{"formula": "InAuAs2", "sg": "P2/m", "xc": "optB88-vdW", "unit-cell volume (Z = 1) [Å³]": 94.94}
{"formula": "tetragonal Cd2ZnTe2Se", "sg": "I-4m2", "xc": "r²SCAN+rVV10", "volume of the conventional unit cell [Å³]": 363.6, "number of formula units Z": 2, "volume per atom [Å³]": 30.30}